First-principles data

compound; space group; functional; result
triclinic Cd2Zn2Y2Mg; P1, No. 1; DFT (PBEsol); "unit cell volume 300.1 Å³; number of formula units Z 2"
orthorhombic Al5Zn2Ba; Immm, No. 71; r2SCAN meta-GGA; "unit-cell volume 319.2 Å³; number of atoms in the cell 16"
tetragonal Sn4CoPd; P4/mmm, No. 123; r2SCAN meta-GGA; "unit-cell volume 125.7 Å³; number of formula units Z 1"
orthorhombic GeZr3O8; C222, No. 21; DFT (PBE); "volume of the conventional unit cell (Z = 2) 327.2 Å³; volume per atom 13.63 Å³"
orthorhombic VNbB; Fmmm, No. 69; DFT (PBE); "volume of the unit cell 293.8 Å³; number of formula units Z 8"
orthorhombic Zn2Cd2S3Te; Pmmm, No. 47; SevenNet-l3i5 (machine-learned potential); unit cell volume (8 atoms) 168.8 Å³
monoclinic PdNiSi2; P2_1/m, No. 11; r2SCAN meta-GGA; "cell volume (8 atoms) 107.1 Å³; volume per atom 13.39 Å³"
monoclinic Ti2Zr2Fe3Li5O15; C2/c, No. 15; r2SCAN meta-GGA; "cell volume V 1130 Å³; number of atoms in the cell 108"
trigonal Pd9B; P-31m, No. 162; r2SCAN meta-GGA; "unit cell volume (Z = 1) 143.1 Å³; volume per atom 14.31 Å³"
cubic GaNi2Mg; Fm-3m, No. 225; r2SCAN meta-GGA; "conventional cell volume 200.2 Å³; number of formula units Z 4"
orthorhombic LaFeO3; Pnma; HSE06+D3; cell volume (20 atoms) 236.8 Å³
tetragonal Nb2LiKO6; P4mm, No. 99; HSE06+D3; "conventional cell volume 124.1 Å³; number of formula units Z 1; volume per atom 12.41 Å³"
trigonal Zn5HgSTe5; P3m1, No. 156; Stillinger-Weber (force field); "unit cell volume 330.1 Å³; number of formula units Z 1"
SrMgAg2In2; P-3m1; DFT (PBEsol); unit-cell volume (6 atoms) 144.4 Å³
rock salt BaO; -; r2SCAN, at 300 K with vibrations; volume of the unit cell (8 atoms) 173.0 Å³
tetragonal VYSe4; I4_1/a, No. 88; TM; "conventional cell volume 593.2 Å³; number of formula units Z 4; volume per atom 24.72 Å³"
Al5Te6; C2/m; r2SCAN-L; "volume of the conventional unit cell 569.7 Å³; number of atoms in the cell 22; volume per atom 25.90 Å³"
monoclinic Zn3Cu4Mg2; C2/m, No. 12; r2SCAN meta-GGA; "unit cell volume 247.7 Å³; number of formula units Z 2"
K2PbClF6; Fm-3m; DFT (PBEsol); conventional cell volume (40 atoms) 835.7 Å³
MgP2; I4122; DFT (PBEsol); "cell volume (12 atoms) 253.7 Å³; volume per atom 21.14 Å³"
Cd4Al6O12Se; I-43m; r2SCAN meta-GGA; "volume of the conventional unit cell 703.8 Å³; number of atoms in the cell 46"
monoclinic Cd4S2TeSe; Pm, No. 6; PET-OMAD-S (machine-learned potential); volume of the conventional unit cell (8 atoms) 222.3 Å³
Cs2NpF6; P-3m1; r2SCAN+U; "unit-cell volume 187.7 Å³; number of atoms in the cell 9"
rhombohedral Ga4InNAs4; R3m, No. 160; DFT (PBEsol); "cell volume V (hexagonal axes) 633.0 Å³; number of formula units Z 3; volume per atom 21.10 Å³"
tetragonal PtTaSi2; P4/mmm, No. 123; DFT (PBE); "cell volume (Z = 1) 59.46 Å³; volume per atom 14.87 Å³"
cubic Au4Rb3Cs; Im-3m, No. 229; DFT-LDA; "unit cell volume 493.4 Å³; number of atoms in the cell 16"
monoclinic GaMnTlSe3; P2_1/m, No. 11; r2SCAN+rVV10; "unit cell volume 311.4 Å³; number of formula units Z 2"
triclinic WRuNbTe6; P-1, No. 2; r2SCAN+rVV10; "cell volume 945.4 Å³; number of atoms in the cell 36"
Ge3Si; C2/m; r2SCAN meta-GGA; "unit-cell volume 352.8 Å³; number of atoms in the cell 16; volume per atom 22.05 Å³"
cubic La4AsP3; Pm-3m, No. 221; DFT (PBEsol); conventional cell volume (8 atoms) 217.1 Å³
Ti2InC; P63/mmc; SCAN; unit cell volume (Z = 2) 118.9 Å³
rhombohedral Al30MgO45; R3, No. 146; r2SCAN meta-GGA; cell volume (hexagonal axes, Z = 3) 2004 Å³